{"compound": "Ga2Sr5", "space_group": "#15", "method": "DFT-r2SCAN", "unit cell volume [Å³]": 1137, "number of formula units Z": 4, "volume per atom [Å³]": 40.59}
{"compound": "CdNaSb", "space_group": "#129", "method": "DFT-r2SCAN", "volume of the unit cell (6 atoms) [Å³]": 165.0, "volume per atom [Å³]": 27.50}
{"compound": "α-V2Zn2O7", "space_group": "#15", "method": "DFT-PBEsol", "volume of the unit cell [Å³]": 582.9, "number of formula units Z": 4}
{"compound": "α-Mg3Sb2", "method": "DFT-PBEsol", "cell volume [Å³]": 129.1, "number of formula units Z": 1}
{"compound": "TiPN3", "space_group": "#26", "method": "DFT-r2SCAN", "unit cell volume (10 atoms) [Å³]": 119.7, "volume per atom [Å³]": 11.97}
{"compound": "Cs4BSe2I3", "space_group": "P4/mmm", "method": "DFT-r2SCAN", "unit cell volume (10 atoms) [Å³]": 456.0}
{"compound": "IrSi2", "space_group": "#225", "method": "WC", "cell volume V (12 atoms) [Å³]": 184.2, "volume per atom [Å³]": 15.35}
{"compound": "Ti2LaNaO6", "space_group": "#123", "method": "DFT-r2SCAN", "volume of the unit cell [Å³]": 117.0, "number of formula units Z": 1, "volume per atom [Å³]": 11.70}
{"compound": "Zn3MgO4", "space_group": "#38", "method": "WC", "conventional cell volume (16 atoms) [Å³]": 197.9}
{"compound": "NH4CdCl3-type PbRbI3", "method": "HSE06+D3", "unit-cell volume (20 atoms) [Å³]": 813.0, "volume per atom [Å³]": 40.65}
{"compound": "Ru2Sc3Si3", "space_group": "#63", "method": "DFT-r2SCAN", "unit-cell volume (32 atoms) [Å³]": 537.9}
{"compound": "Cd4TeSe3", "space_group": "#186", "method": "bond-order (force field)", "unit cell volume (16 atoms) [Å³]": 465.3}
{"compound": "BaSr2Hf3O9", "space_group": "P4/mmm", "method": "DFT-PBEsol", "unit cell volume (15 atoms) [Å³]": 210.2}
{"compound": "SnTiSr2O6", "space_group": "#123", "method": "DFT-PBEsol", "volume of the conventional unit cell (Z = 1) [Å³]": 126.4}
{"compound": "BAsS3", "space_group": "#198", "method": "DFT-r2SCAN", "volume of the unit cell [Å³]": 614.4, "number of formula units Z": 4}
{"compound": "HgCdSe2", "space_group": "P63mc", "method": "DFT-PBEsol", "conventional cell volume (8 atoms) [Å³]": 229.2}